DFT (r2SCAN) predicts that Eu-151 Moessbauer spectrometry of orthorhombic BaEuSn (No. 62) has a Eu isomer shift relative to EuF3 of -8.6 mm/s, a europium nuclear quadrupole coupling e²Qq of 3.66 mm/s, a europium electric field gradient (V_zz) of 2.92 ×10²¹ V/m² and a europium electric field gradient (EFG) asymmetry parameter of 0.08.